## tetragonal SnCo4BaO7 (#82)
r2SCAN+U results
cell volume V (Z = 2): 335.1 Å³

## tetragonal Al4Co5Si (#123)
DFT-LDA results
remark: doubtful
cell volume V (10 atoms): 107.4 Å³